crystal; symmetry; system; measured; method; remark; result
orthorhombic Ba3VS5; Pnma; temp. 300 K; -; r²SCAN+rVV10; -; "upper cut-off frequency enclosing 50% of the integrated spectral thermal conductivity κ(ω) 32 cm^-1; upper cut-off frequency enclosing 90% of the integrated spectral thermal conductivity κ(ω) 89 cm^-1"
Rb2NiMnSe4; Fddd; -; -; r²SCAN+rVV10; -; "principal component of the electric field gradient at the rubidium site 2.25 ×10²¹ V/m²; Rb quadrupolar asymmetry parameter ηQ 0.12; Rb quadrupolar coupling constant CQ (absolute value) 7.27 MHz; frequency of the uppermost Rb NQR line 3.64 MHz; principal component of the electric field gradient at the nickel site 1.81 ×10²¹ V/m²; Ni quadrupolar asymmetry parameter ηQ 0.31"
monoclinic Li2CeNpS4; P2/m; -; -; DFT-r2SCAN; -; "Ce spin moment magnitude (with SOC) 0.98 Bohr magnetons; Np spin moment magnitude (with SOC) 3.49 Bohr magnetons"
spinel Mn ferrite; Fd-3m; -; ordered moment 4.6 μB (spinel, for Mn, 4.2 K, tetrahedral A site, neutron diffraction), ordered moment 3.78 μB (spinel, for Fe, 300 K, octahedral B site, neutron diffraction); rVV10; -; "μ_spin(Mn) 2.96 Bohr magnetons; μ_spin(Fe) 3.56 Bohr magnetons"
rhombohedral AgNiF3; R-3; -; -; DFT-HSE06; -; maximum absolute site-projected moment within Ni spheres 1.76 Bohr magnetons
trigonal SnNF; P-3m1; -; -; vdW-DF-cx; -; volume 17 Å³/atom
orthorhombic ordered Sr0.5Ca0.5F2; Cmc2_1; -; -; r²SCAN+rVV10; -; "lowest optic-mode frequency ω_opt,min 20 cm^-1; highest optical phonon frequency for q → 0 including the nonanalytic term 541 cm^-1; total bandwidth of hyperbolic dispersion 387 cm^-1; wavenumber of the lowest infrared-active vibration 20 cm^-1"
vertical MoxW1−xS2 (x = 0.25)/MoSe2 heterostructure of monolayers; -; -; -; r²SCAN+rVV10; -; "adhesion energy 17.6 meV/Å^2; interlayer distance 3.48 Å; interfacial dipole shift 0.00705 eV"
monoclinic CsLiCN2; P2/c; Li(i) center, at the chemical potential limit most favorable to the defect; -; r²SCAN with HSE06 band edges; -; defect formation energy of the +1 charge state for EF at the valence band edge -0.87 eV
orthorhombic Sr2LaGaSe5; Cmc2_1; -; -; r²SCAN+rVV10; -; electron effective mass m* 0.27 mₑ
Th2Ni3; Cmcm; -; -; DFT-r2SCAN; -; magnetic moment per atom 0.0 μB/atom
Ti4CoCu; P4/mmm; -; -; DFT-r2SCAN; -; "Cu quadrupolar coupling constant CQ (absolute value) 20.9 MHz; frequency of the uppermost Cu NQR line 10.4 MHz"
LiMo2O4; Imma; -; -; r²SCAN+U+rVV10; -; magnetic moment per atom 0.0 μB/atom
monoclinic Sr2HfSnO6; P2_1/c; conduction electrons; -; r²SCAN+SOC; -; "max. power factor/τ (T = 300 K) 8.1 ×10¹⁰ W/(m K² s); max. power factor/τ (T = 600 K) 26 ×10¹⁰ W/(m K² s); max. power factor/τ (T = 900 K) 46 ×10¹⁰ W/(m K² s)"
monoclinic Tl3CeSe3; P2_1/m; -; -; r²SCAN+rVV10; -; theoretical band-gap energy 0.2 eV
monoclinic titanium diselenide; C2/m; In(Ti) center, sublattice concentration 1/12; -; optPBE-vdW; doubtful: it includes the strain energy of another functional's geometry; ΔE_sub 3.0 eV
rhombohedral GeSb2Se4; R-3m; -; -; r²SCAN+rVV10; -; "density of states effective mass for electrons 0.19 mₑ; electron effective density of states (Nc) at 300 K 2e+18 cm^-3; splitting between the lowest and second-lowest conduction bands 0.54 eV; mh* 0.22 mₑ; mh* (DOS) 0.20 mₑ; Nv at 300 K 2.3e+18 cm^-3"
monoclinic Ni2InGe; P2_1/m; -; -; DFT-r2SCAN; -; "real part of the relative permittivity at 633 nm -6.1; imaginary part of the dielectric constant at a wavelength of 633 nm 15"
Mg2SiGeSe6; R3; -; -; DFT-HSE06; -; formation energy per atom -0.6 eV/atom
P42/nmc ZrO2(101) on I41/amd YVO4(100); -; -; -; r²SCAN+rVV10; -; "work of interfacial separation 1.25 J m⁻²; smallest cross-interface atomic separation 2.10 Å; interface dipole (ID) -0.336 eV"
orthorhombic ScTi2; Cmcm; -; -; DFT-r2SCAN; -; "Ti quadrupolar coupling constant CQ (absolute value) 4.79 MHz; frequency of the uppermost Ti NQR line 0.996 MHz"
LaP; P63/mmc; -; -; r²SCAN+rVV10; -; "solar absorptance of an opaque sample 66 %; fraction of daylight transmitted by a 10-nm-thick film 48 %; hyperbolic window width 0.00 eV; average interband ε₂ between 800 and 2500 nm 7.6"
monoclinic RbTl2MoBr8; P2/m; -; -; DFT-HSE06; -; "maximum absolute site-projected moment within Mo spheres 1.98 Bohr magnetons; maximum absolute site-projected moment within Tl spheres 0.20 Bohr magnetons; maximum absolute site-projected moment within Br spheres 0.10 Bohr magnetons"
triclinic C22H12O2; P1; -; -; rVV10; -; volume 10 Å³/atom